Calculated properties

Measurements on MnO (Fm-3m) find a density of 5440 kg/m³ (293 K). When MnO (Pm) is calculated with r2SCAN+U, the density is 4.56 g/cm3 and the E_compound − E_competing phases is 85 meV atom⁻¹.
When W₂CoNi (Pmmm) is calculated with GGA-PBE, the mean density of states in a window of roughly ±0.2 eV centred on EF is 0.666 states/eV per atom and the avg. Fermi velocity vF is 3.945 10⁵ m/s.
When Pb₂HgCl₆ (P-6) is calculated with r2SCAN+rVV10, the density is 6.23 g/cm3, the E_compound − E_competing phases is 50 meV atom⁻¹ and the cohesive energy (E_coh) is 2.85 eV/atom.
When CeRhPt₂ (P4/mmm) is calculated with r²SCAN, the rigidity modulus is 65 GPa and the modulus of elasticity is 175 GPa.
When a sheet of HfZrS4 (C2/m) (1 layer) is calculated with PBE+D3(BJ), the energy of cleavage is 0.40 J m⁻².
We ran r2SCAN+D4 on ordered PI₃.₅Cl₂.₅O₃ (P1) and found that its density is 3.36 g/cm3 and its E_compound − E_competing phases is 72 meV atom⁻¹.
When BaPTe₃ (P2₁/c) is calculated with r2SCAN+rVV10, the density is 5.23 g/cm3, the E_compound − E_competing phases is 16 meV atom⁻¹ and the cohesive energy (E_coh) is 3.52 eV/atom.
We ran GGA-PBEsol on hcp Y (P6₃/mmc) and found that its mean density of states in a window of roughly ±0.2 eV centred on EF is 1.940 states/eV per atom, its avg. Fermi velocity vF is 2.805 10⁵ m/s, its direction-averaged Drude plasma frequency is 4.159 eV, its intraband plasma frequency ωp (E ∥ ab) is 3.490 eV, its Drude plasma frequency for light polarized along c is 5.247 eV and its direction-averaged ρλ is 9.884 10⁻¹⁶ Ω m².